First-principles data

formula; symmetry; theory; remark; net magnetization [μ_B/atom]
LiPd2Cd; P4/mmm; r2SCAN meta-GGA; -; 0.00
Tm3SiN; Imma; r2SCAN meta-GGA; 4f moments left out; 0.00
Bi2Sb2Te2S; R-3m; r2SCAN+D4; -; 0.00
CsHg2; I4/mcm; r2SCAN meta-GGA; -; 0.00
CsAlVF6; F-43m; r2SCAN meta-GGA; -; 0.33
LuHCl2; R3m; r2SCAN+rVV10; -; 0.00
BaRhPF; P4/nmm; DFT (PBE); -; 0.00
CsInTiCl6; F-43m; rev-vdW-DF2; -; 0.00
RbScF4; Cmcm; r2SCAN+rVV10; -; 0.00
RbNaMg2F6; Pmm2; r2SCAN meta-GGA; -; 0.00
Tl2WBr6; I4/m; r2SCAN+rVV10; -; 0.00
CsNaSnSe2; Pnma; r2SCAN+rVV10; -; 0.00
NaNbO2; P-6m2; r2SCAN meta-GGA; -; 0.00
AsHBr2; Cmc2_1; rev-vdW-DF2; -; 0.00
RhRuBr6; P-31m; r2SCAN+rVV10; -; 0.00
TlV5S8; C2/m; DFT (PBEsol); -; 0.07
NaCa3Cu2O6; Cm; DFT (PBEsol); -; 0.00
Be(BF4)F; Cmc2_1; r2SCAN meta-GGA; -; 0.00
ZnInI4Br; R3; r2SCAN+U+rVV10; -; 0.00
Cs2TeSe2; Immm; r2SCAN meta-GGA; -; 0.00
TlAs4O6I; P6/mmm; r2SCAN+rVV10; -; 0.00
NaMn2F6; C2/m; DFT (PBE); -; 1.00
alpha-BiTaO4; -; r2SCAN meta-GGA; -; 0.00
Li4O(O2); C2/m; r2SCAN meta-GGA; -; 0.00